the (101) orthorhombic Pb1 S3 Zr1 surface (Pnma) was studied in r2SCAN+rVV10, where its surface energy σ equals 0.41 J/m².